Calculated properties

1. monoclinic CuBa2TeO6 [C2/m, #12]: LAK heat of formation -2.1 eV per atom